| crystal | symmetry | method | result |
|---|---|---|---|
| Pr$_{4}$O$_{4}$Se$_{3}$ | Amm2, no. 38 | r2SCAN | bulk elastic modulus 85 GPa |
| K2Ag2PbF6 | C2/m | r2SCAN | minimum silver–fluorine bond distance d$_{min}$ 2.17 Å; minimum lead–fluorine bond distance d$_{min}$ 2.43 Å; minimum potassium–fluorine bond distance d$_{min}$ 2.61 Å |
| Ca$_{2}$PdAu | Amm2, no. 38 | HSE06 | mean density of states in a window of roughly ±0.2 eV centred on E$_{F}$ 0.374 states/eV per atom; ⟨v$_{F}$⟩ 6.159 10⁵ m/s |
| Li$_{2}$MgVF$_{6}$ | R3, no. 146 | r2SCAN + spin-orbit coupling | vanadium orbital moment m$_{orb}$ for S ∥ c -0.026 Bohr magnetons; local orbital moment on V for spin quantisation along the a axis -0.025 Bohr magnetons |
| SrLaMnNbO$_{6}$ | Pc, no. 7 | r2SCAN+U | Neel temperature 8.1 K; magnetic transition temperature (MFA) 15 K; paramagnetic Curie–Weiss temperature -38 K |
| Pb(111) on Ti-ended CaTiO3(010) (orthorhombic perovskite structure) | - | r2SCAN+rVV10 | interlayer distance at the interface 2.69 Å |
| Zr$_{2}$PdCu | P4/mmm, no. 123 | PBEsol | lowest optical phonon frequency at Γ (imaginary shown as negative) 82.17 cm-1 |
| Lu$_{5}$Ir$_{4}$Ge$_{10}$ | P4/mbm, no. 127 | r2SCAN | average Bader volume per Lu atom 14.8 Å3; average Bader volume per Ir atom 22.6 Å3; average Bader volume per Ge atom 18.7 Å3 |